DFT results

1. Ag(NO3)2 in P21/c: r2SCAN+rVV10 stiffness matrix element C44 29.0 GPa, stiffness matrix element C55 11.9 GPa, stiffness matrix element C66 10.0 GPa, stiffness matrix element C15 -1.8 GPa, stiffness matrix element C25 -5.7 GPa, stiffness matrix element C35 1.5 GPa
2. Mg2Zn2In3 in Cmmm: DFT (r2SCAN) stiffness matrix element C44 12.8 GPa, stiffness matrix element C55 21.0 GPa, stiffness matrix element C66 10.6 GPa
3. FeSi-type AuBe: DFT (r2SCAN) stiffness matrix element C11 224 GPa, stiffness matrix element C12 128 GPa, stiffness matrix element C44 49.8 GPa
4. YSc3P4 in Cmmm: DFT (r2SCAN) stiffness matrix element C11 184 GPa, stiffness matrix element C12 37.6 GPa, stiffness matrix element C13 73.4 GPa, stiffness matrix element C22 220 GPa, stiffness matrix element C23 37.5 GPa, stiffness matrix element C33 184 GPa
5. Ti2Si3 in Fmmm: DFT (r2SCAN) stiffness matrix element C11 237 GPa, stiffness matrix element C12 92.4 GPa, stiffness matrix element C13 47.5 GPa, stiffness matrix element C22 274 GPa, stiffness matrix element C23 99.8 GPa, stiffness matrix element C33 261 GPa
6. La2Pd4CuGa3 in P-4m2: DFT (r2SCAN) stiffness matrix element C11 131 GPa, stiffness matrix element C12 81.8 GPa, stiffness matrix element C13 104 GPa, stiffness matrix element C33 131 GPa, stiffness matrix element C44 26.7 GPa, stiffness matrix element C66 7.2 GPa
7. CaCu3O4 in Cmmm: DFT (r2SCAN) stiffness matrix element C44 12.8 GPa, stiffness matrix element C55 15.9 GPa, stiffness matrix element C66 78.2 GPa
8. Cu2HfTe2Se in C2/m: DFT (r2SCAN) stiffness matrix element C46 0.5 GPa
9. SrCuPuS3 in Cmcm: DFT (r2SCAN) (remark: elastically unstable) stiffness matrix element C11 125 GPa, stiffness matrix element C12 39.4 GPa, stiffness matrix element C13 21.5 GPa, stiffness matrix element C22 78.8 GPa, stiffness matrix element C23 35.0 GPa, stiffness matrix element C33 91.9 GPa
10. barićite (Mg3(PO4)2·8H2O): r2SCAN+rVV10 stiffness matrix element C11 114 GPa, stiffness matrix element C12 17.0 GPa, stiffness matrix element C13 55.3 GPa, stiffness matrix element C22 65.7 GPa, stiffness matrix element C23 23.7 GPa, stiffness matrix element C33 139 GPa
11. Sc5Rh in C2/m: DFT (r2SCAN) stiffness matrix element C44 41.5 GPa, stiffness matrix element C55 35.5 GPa, stiffness matrix element C66 39.2 GPa, stiffness matrix element C15 -3.7 GPa, stiffness matrix element C25 -12.1 GPa, stiffness matrix element C35 11.2 GPa
12. Sr2AgSn6 in Amm2: DFT (r2SCAN) stiffness matrix element C11 68.4 GPa, stiffness matrix element C12 28.1 GPa, stiffness matrix element C13 22.6 GPa, stiffness matrix element C22 83.7 GPa, stiffness matrix element C23 26.8 GPa, stiffness matrix element C33 79.4 GPa
13. BaSrHgSb2 in Cmc21: r2SCAN+rVV10 stiffness matrix element C44 14.0 GPa, stiffness matrix element C55 24.6 GPa, stiffness matrix element C66 34.9 GPa
14. Ag2CuPO4 in P1: DFT (r2SCAN) stiffness matrix element C24 -12.9 GPa, stiffness matrix element C25 -8.1 GPa, stiffness matrix element C26 -6.7 GPa, stiffness matrix element C34 -17.8 GPa, stiffness matrix element C35 -12.7 GPa, stiffness matrix element C36 8.3 GPa
15. 6H-CaAlSi in P63/mmc: DFT (r2SCAN) stiffness matrix element C11 154 GPa, stiffness matrix element C12 61.6 GPa, stiffness matrix element C13 21.0 GPa, stiffness matrix element C33 74.6 GPa, stiffness matrix element C44 40.7 GPa
16. Hf9Mo4B in P63/mmc: DFT (r2SCAN) stiffness matrix element C11 230 GPa, stiffness matrix element C12 108 GPa, stiffness matrix element C13 103 GPa, stiffness matrix element C33 270 GPa, stiffness matrix element C44 71.3 GPa
17. ZrMn2Ga5 in I4/mmm: DFT (r2SCAN) stiffness matrix element C11 190 GPa, stiffness matrix element C12 41.2 GPa, stiffness matrix element C13 58.8 GPa, stiffness matrix element C33 181 GPa, stiffness matrix element C44 73.9 GPa, stiffness matrix element C66 67.5 GPa
18. BiCu3S4 in Pmn21: DFT (r2SCAN) stiffness matrix element C11 100 GPa, stiffness matrix element C12 60.8 GPa, stiffness matrix element C13 60.3 GPa, stiffness matrix element C22 95.8 GPa, stiffness matrix element C23 59.2 GPa, stiffness matrix element C33 116 GPa
19. Tl2CeI6 in R-3: r2SCAN+rVV10 stiffness matrix element C15 1.6 GPa
20. Bi2MnSe4 in C2/m: r2SCAN+rVV10 stiffness matrix element C46 7.5 GPa
21. orthorhombic NbO(PO4) in Pnma: DFT (r2SCAN) stiffness matrix element C11 264 GPa, stiffness matrix element C12 99.0 GPa, stiffness matrix element C13 121 GPa, stiffness matrix element C22 228 GPa, stiffness matrix element C23 109 GPa, stiffness matrix element C33 210 GPa
22. SrZnOSe in Cmc21: DFT (r2SCAN) stiffness matrix element C44 24.4 GPa, stiffness matrix element C55 20.4 GPa, stiffness matrix element C66 38.8 GPa
23. CaO2 in C2/c: DFT (r2SCAN) stiffness matrix element C11 197 GPa, stiffness matrix element C12 63.0 GPa, stiffness matrix element C13 56.6 GPa, stiffness matrix element C22 173 GPa, stiffness matrix element C23 70.8 GPa, stiffness matrix element C33 175 GPa
24. Y3Mg3Ir2Au in P-62m: DFT (r2SCAN) stiffness matrix element C11 132 GPa, stiffness matrix element C12 66.8 GPa, stiffness matrix element C13 75.1 GPa, stiffness matrix element C33 128 GPa, stiffness matrix element C44 38.7 GPa